Q: What does r2SCAN give for BaAlV<sub>2</sub>O<sub>8</sub> (space group P-3m1, trigonal)?
A: The Drude plasma frequency is 1.09 eV, the RMS Fermi velocity is 1.24 ×10⁵ m/s, the resistivity–mean free path product (ρλ) is 55.9 ×10⁻¹⁶ Ω m², the minimum plasma energy ħω_p is 0.62 eV, the highest plasma frequency ω<sub>p</sub> in any direction is 1.26 eV and the ρλ product along the best axis is 43.0 ×10⁻¹⁶ Ω m².

Task: estimate the r2SCAN result for TiCuAs<sub>2</sub> (space group P4/nmm, tetragonal).
Answer: Drude plasma frequency 3.81 eV, RMS Fermi velocity 4.28 ×10⁵ m/s, resistivity–mean free path product (ρλ) 16.2 ×10⁻¹⁶ Ω m², minimum plasma energy ħω_p 2.34 eV, highest plasma frequency ω<sub>p</sub> in any direction 4.37 eV and ρλ product along the best axis 12.5 ×10⁻¹⁶ Ω m²

Task: estimate the r²SCAN+rVV10 result for Ba<sub>2</sub>MgAg<sub>3</sub>Sb<sub>4</sub> (space group P-4m2, tetragonal).
Answer: Drude plasma frequency 4.13 eV, RMS Fermi velocity 13.3 ×10⁵ m/s, resistivity–mean free path product (ρλ) 38.7 ×10⁻¹⁶ Ω m², minimum plasma energy ħω_p 0.34 eV, highest plasma frequency ω<sub>p</sub> in any direction 5.05 eV and ρλ product along the best axis 25.9 ×10⁻¹⁶ Ω m²

Q: What does r²SCAN+U give for CuCr2PuO8 (space group Cmmm)?
A: The Drude plasma frequency is 0.96 eV, the RMS Fermi velocity is 1.03 ×10⁵ m/s, the resistivity–mean free path product (ρλ) is 60.0 ×10⁻¹⁶ Ω m², the minimum plasma energy ħω_p is 0.78 eV, the highest plasma frequency ω<sub>p</sub> in any direction is 1.20 eV and the ρλ product along the best axis is 41.5 ×10⁻¹⁶ Ω m².

Task: estimate the r2SCAN result for Mg<sub>5</sub>Pd<sub>2</sub>AuIn<sub>2</sub> (space group P4/mbm, tetragonal).
Answer: Drude plasma frequency 5.93 eV, RMS Fermi velocity 9.01 ×10⁵ m/s, resistivity–mean free path product (ρλ) 13.6 ×10⁻¹⁶ Ω m², minimum plasma energy ħω_p 5.90 eV, highest plasma frequency ω<sub>p</sub> in any direction 5.99 eV and ρλ product along the best axis 12.8 ×10⁻¹⁶ Ω m²

Task: estimate the r2SCAN result for Ba<sub>8</sub>Al (space group I4/mmm, tetragonal).
Answer: Drude plasma frequency 1.48 eV, RMS Fermi velocity 2.27 ×10⁵ m/s, minimum plasma energy ħω_p 1.41 eV and highest plasma frequency ω<sub>p</sub> in any direction 1.62 eV

Q: What does r2SCAN give for Sc2PtGa3 (space group P3m1)?
A: The Drude plasma frequency is 2.98 eV, the RMS Fermi velocity is 3.35 ×10⁵ m/s, the resistivity–mean free path product (ρλ) is 20.4 ×10⁻¹⁶ Ω m², the minimum plasma energy ħω_p is 2.53 eV, the highest plasma frequency ω<sub>p</sub> in any direction is 3.19 eV and the ρλ product along the best axis is 18.0 ×10⁻¹⁶ Ω m².

Q: What does r²SCAN+rVV10 give for BaGa2Bi2 (space group I4/mmm)?
A: The Drude plasma frequency is 5.40 eV, the RMS Fermi velocity is 10.4 ×10⁵ m/s, the resistivity–mean free path product (ρλ) is 18.5 ×10⁻¹⁶ Ω m², the minimum plasma energy ħω_p is 1.03 eV, the highest plasma frequency ω<sub>p</sub> in any direction is 6.58 eV and the ρλ product along the best axis is 12.6 ×10⁻¹⁶ Ω m².